First-principles data

I5 Rb3 Tl2 (C2/m, monoclinic), substitutional Te on the I site (Te_I), 2c position, (x, y, z) = (0, 0, 0.5) by DFT-HSE06 → donor level (0/+1) above E_v 0.68 eV, donor level (0/+1) below E_c 3.13 eV, acceptor level (-1/0) above E_v 1.21 eV, acceptor level (-1/0) below E_c 2.60 eV
Al13 Ba7(10-11) (P-3m1, trigonal), Ba-terminated, with Al beneath by DFT-r2SCAN → electron work function 2.19 eV
BaSrGaGeN (P21/m), holes by r2SCAN + SOC (remark: The undoped crystal's own electrons and holes change the coefficient by 10 μV/K or more up to 10¹⁹ per cm³ at 300 K, up to 10²⁰ at 600 K and up to 10²⁰ at 900 K, and the second set's often at heavier doping and lower temperature too. Those values hang on the gap, and on giving electrons and holes the same relaxation time. r2SCAN usually makes a gap too narrow. HSE06 gives these bands a gap of 0.37 eV) → max. power factor/τ (T = 300 K) 13 ×10¹⁰ W/(m K² s), max. power factor/τ (T = 600 K) 26 ×10¹⁰ W/(m K² s), max. power factor/τ (T = 900 K) 33 ×10¹⁰ W/(m K² s)
TiRu (110)/NaF (100) stack by r2SCAN+rVV10 (remark: this method failed a lab check: work of separation) → ideal work of separation (W_sep) 0.493 J/m^2
Ca3Au4Al4 (I-43m) by DFT-r2SCAN → compression modulus 76 GPa
C17H13NO5 (P-1, triclinic) by r2SCAN+rVV10 → E_hull 230 meV atom⁻¹, cohesive energy 5.27 eV/atom, density 1.57 g/cc
spinel Y2MgS4 (Fd-3m, cubic), conduction-band electrons by r2SCAN + SOC → thermopower S with 1e+18 carriers/cm³ at 300 K -394 μV K⁻¹, thermopower S with 1e+19 carriers/cm³ at 300 K -204 μV K⁻¹, thermopower S with 1e+20 carriers/cm³ at 300 K -66 μV K⁻¹
Ag1 Nb6 Pt1 (Pm-3, cubic) by DFT-r2SCAN → absorption cross section per unit volume of a small sphere in water from 400 to 700 nm 9.9 μm²/μm³, absorption cross section per unit volume of a small sphere in water from 700 to 1350 nm 2.9 μm²/μm³